Simulation summary

Compound  Space group  Functional  Cell volume V [Å³]  Number of atoms in the cell
K2MgH4  I4/mmm, no. 139  SevenNet-l3i5 (machine-learned potential)  222.0  14